* NbScGe (space group P4/nmm, no. 129): DFT (r2SCAN) unit cell volume (6 atoms) 114.1 Å³